DFT results

According to r2SCAN+rVV10, Zr2TiSe6 in C2/m has a C11 of 38.9 GPa, a C12 of 15.8 GPa, a C13 of 24.2 GPa, a C22 of 120 GPa, a C23 of 19.4 GPa and a C33 of 90.8 GPa.

At the r2SCAN level, TiTa4Mo in C2/m shows a C46 of -6.1 GPa.

At the r2SCAN+U level, Y5Co2O12 in P1 shows a C11 of 294 GPa, a C12 of 110 GPa, a C13 of 99.0 GPa, a C22 of 319 GPa, a C23 of 116 GPa and a C33 of 252 GPa.

At the r2SCAN level, ZnSe (zinc selenide) in R3m shows a C11 of 107 GPa, a C12 of 49.1 GPa, a C13 of 37.0 GPa, a C33 of 126 GPa, a C44 of 24.9 GPa and a C14 of 2.0 GPa.